Computed values

| Crystal | Space group | Functional | Remark | Result |
|---|---|---|---|---|
| GaAl2InP3Sb | Pm | GGA-PBEsol | - | unit cell volume (8 atoms) 188.6 Å³; volume per atom 23.57 Å³ |
| In2LiSbS2 | I-4m2 | GGA-PBEsol | - | unit cell volume (Z = 2) 310.8 Å³ |
| Na | Im-3m | r²SCAN | - | unit cell volume 75.42 Å³; number of atoms in the cell 2 |
| HgCd5Se4Te2 | P3m1 | SOGGA | - | unit cell volume (Z = 1) 359.5 Å³ |
| rock-salt PbSe | Fm-3m | GFN1-xTB (tight binding) | - | unit cell volume 207.8 Å³; number of formula units Z 4 |
| Cs2InCrCl6 | Fm-3m | DFT-LDA | not the ground state | unit cell volume 1082 Å³; number of atoms in the cell 40 |
| ruthenium gallium carbide (Ru3GaC) | Pm-3m | GGA-PBEsol | - | unit cell volume 62.93 Å³; number of atoms in the cell 5 |
| intermetallic LaNi3Au2 | P6/mmm | GGA-PBEsol | - | unit cell volume (Z = 1) 98.88 Å³ |